First-principles data

Within DFT (r2SCAN), CaMgGeO4 olivine is found to have a r2SCAN Boltzmann-transport lattice thermal conductivity κ_l along the best-conducting direction at room temperature of 7.97 W m⁻¹ K⁻¹. Within DFT (r2SCAN), Mg2CdSe3 [No. 9] is found to have a r2SCAN Boltzmann-transport lattice thermal conductivity κ_l along the best-conducting direction at room temperature of 6.45 W m⁻¹ K⁻¹ and a lattice thermal conductivity enhancement on isotopic purification at room temperature (r2SCAN) of 2.71 %. Within DFT (r2SCAN), ScInO3 [No. 148] is found to have a r2SCAN Boltzmann-transport lattice thermal conductivity κ_l along the best-conducting direction at room temperature of 11.56 W m⁻¹ K⁻¹. NaTi3W2Fe2Co3As6 [No. 156] (temperature: 300) was studied in DFT (r2SCAN), where its r2SCAN Boltzmann-transport lattice thermal conductivity κ_l along the best-conducting direction at room temperature equals 11.56 W m⁻¹ K⁻¹, its isotropic average of the lattice thermal conductivity tensor at room temperature without isotopic disorder (phonon Boltzmann equation, r2SCAN meta-GGA) equals 8.10 W m⁻¹ K⁻¹, its four-phonon scattering fraction for heat-carrying modes at room temperature from the Boltzmann transport equation with r2SCAN equals 6.0 %, its κ-weighted median phonon MFP (r2SCAN, BTE, 300 K) equals 30.5 nm, its lattice thermal conductivity κ_a at room temperature from r2SCAN BTE calculations equals 11.56 W m⁻¹ K⁻¹ and its lattice thermal conductivity along the b axis at room temperature (BTE, r2SCAN) equals 11.56 W m⁻¹ K⁻¹. Within r²SCAN+rVV10, HgGaAlSiAs4 [P-421m] is found to have a r2SCAN Boltzmann-transport lattice thermal conductivity κ_l along the best-conducting direction at room temperature of 6.84 W m⁻¹ K⁻¹ and a r²SCAN+vdW ratio κ_ph(50 nm grains)/κ_ph(bulk) at room temperature of 40 %. 2H-indium monoselenide [No. 194] was studied in r²SCAN+rVV10, where its r2SCAN Boltzmann-transport lattice thermal conductivity κ_l along the best-conducting direction at room temperature equals 12.05 W m⁻¹ K⁻¹. orthorhombic MgSiN2 [Pna21] (temperature: 300, grain: 1000) was studied in DFT (r2SCAN), where its r2SCAN Boltzmann-transport lattice thermal conductivity κ_l along the best-conducting direction at room temperature equals 60.88 W m⁻¹ K⁻¹, its isotropic average of the lattice thermal conductivity tensor at room temperature without isotopic disorder (phonon Boltzmann equation, r2SCAN meta-GGA) equals 61.01 W m⁻¹ K⁻¹, its four-phonon scattering fraction for heat-carrying modes at room temperature from the Boltzmann transport equation with r2SCAN equals 2.0 %, its κ-weighted median phonon MFP (r2SCAN, BTE, 300 K) equals 216.4 nm, its lattice thermal conductivity κ_a at room temperature from r2SCAN BTE calculations equals 53.60 W m⁻¹ K⁻¹ and its lattice thermal conductivity along the b axis at room temperature (BTE, r2SCAN) equals 60.88 W m⁻¹ K⁻¹. As measured, MgSiN2 (Pna21) has a thermal conductivity of 21.9 W/(m K) (ceramic). Within r²SCAN+rVV10, Ca2Ni3O8 [No. 12] is found to have a r2SCAN Boltzmann-transport lattice thermal conductivity κ_l along the best-conducting direction at room temperature of 23.83 W m⁻¹ K⁻¹. Within DFT (r2SCAN), Zn2SiTe4 [No. 82] (temperature: 300, grain: 20) is found to have a r2SCAN Boltzmann-transport lattice thermal conductivity κ_l along the best-conducting direction at room temperature of 5.94 W m⁻¹ K⁻¹, an isotropic average of the lattice thermal conductivity tensor at room temperature without isotopic disorder (phonon Boltzmann equation, r2SCAN meta-GGA) of 5.54 W m⁻¹ K⁻¹, a four-phonon scattering fraction for heat-carrying modes at room temperature from the Boltzmann transport equation with r2SCAN of 8.1 %, a κ-weighted median phonon MFP (r2SCAN, BTE, 300 K) of 79.0 nm, a lattice thermal conductivity κ_a at room temperature from r2SCAN BTE calculations of 5.94 W m⁻¹ K⁻¹ and a lattice thermal conductivity along the b axis at room temperature (BTE, r2SCAN) of 5.94 W m⁻¹ K⁻¹.